Calculated properties

WMoSe4 (space group Pm), sheet, 4 layers by SevenNet-0+D3(BJ) (machine-learned potential) => cleavage energy 0.6 J/m2